Formula, Space group, Case, Functional, Remark, Result
TlCuTcBr6, #149, -, r²SCAN+rVV10, -, energy above the convex hull 69 meV atom⁻¹; cohesive energy (E_coh) 3.02 eV atom⁻¹; ρ_calc 5.15 g/cm^3; DFT+SOC formation energy -0.554 eV atom⁻¹
PbGe4SeTe4, #139, -, PET-MAD-S 1.6 (machine-learned potential), -, min. optical phonon freq. at Γ (imag. as negative) -104.2 cm^-1
CaPdO3, #186, -, DFT-PBEsol, -, εs 17
CaPdP, #194, -, DFT-r2SCAN, -, cell parameter a 4.061 Å; cell parameter along the c axis 8.384 Å; ρ_calc 4.922 g/cm^3; nearest-neighbor distance averaged over all atoms 2.611 Å; minimum distance from Ca to its nearest neighbors 3.145 Å; maximum first-shell bond length around calcium 3.145 Å
Ca2ZnN, #63, -, DFT-r2SCAN, -, NN Ca–N separation 2.38 Å; distance between nearest zinc atoms 2.63 Å
RbLiZn2O3, #136, p-type carriers, r²SCAN+SOC, -, Seebeck coefficient α for a doping density of 1e+18/cm³ at room temperature 705 μV/K; Seebeck coefficient α for a doping density of 1e+19/cm³ at room temperature 507 μV/K; Seebeck coefficient α for a doping density of 1e+20/cm³ at room temperature 310 μV/K; Seebeck coefficient α for a doping density of 1e+21/cm³ at room temperature 125 μV/K
C6HI2N3O6, #5, -, rMGGAC, doubtful, hole effective mass mh* harmonically averaged over directions 3.352 m_0
(11-20) CdGaSbSe surface, #160, "CdGaSbSe-terminated, with CdGaSbSe beneath, from the bulk band edges", DFT-HSE06, -, surface IP 5.2 eV
"YMg(111) [Pm-3m]/Ru(10-11) [P6_3/mmc], fit 4", -, -, r²SCAN+rVV10, -, interfacial work of separation 3.72 J/m2; shortest interfacial contact distance 2.54 Å; ΔΦ (film relative to the substrate) -2.19 eV
TiV, #129, -, DFT-r2SCAN, -, ρ_calc 5.18 g/cm^3
Mo2Mn6C3, #164, -, DFT-r2SCAN, -, maximum on-site magnetic moment 3.16 μB; magnetization 0.57 T; absolute spin polarisation at the Fermi level 11 %; ferromagnetic stabilization energy relative to the lowest competing magnetic order -48.3 meV per magnetic atom
Fe2CuGa, #139, -, DFT-r2SCAN, -, logarithmic volume derivative of the magnetic moment 0.63; K 154 GPa